Simulation summary

compound & symmetry & functional & result \\
\hline
Heusler Ni2MnSn & Fm-3m & PBEsol & unit cell volume (16 atoms) 212.0 Å³ \\
monoclinic AgCuIn2S2Te2 & C2 & HSE06 & unit cell volume 438.8 Å³; number of formula units Z 2; volume per atom 27.42 Å³ \\